Within r²SCAN+rVV10, Li₂ThSnBr₈ in P-1 is found to have a quadrupole coupling size (Th) of 1439 MHz, a highest NQR line (Th) of 418 MHz, a field gradient Vzz (Sn) of -7.98 ×10²¹ V/m² and a field gradient's asymmetry (Sn) of 0.75.
RuIrZn in I4mm was studied in r2SCAN, where its quadrupole coupling size (Zn) equals 11.9 MHz and its highest NQR line (Zn) equals 3.58 MHz.